Calculated properties

| Compound | Symmetry | Functional | Reflectance (λ = 450 nm) [%] | Reflectance (λ = 550 nm) [%] | Reflectance (λ = 633 nm) [%] | Reflectance (λ = 650 nm) [%] |
|---|---|---|---|---|---|---|
| Pd4Au3Ge | I4/mmm | r²SCAN | 52 | 58 | 61 | 62 |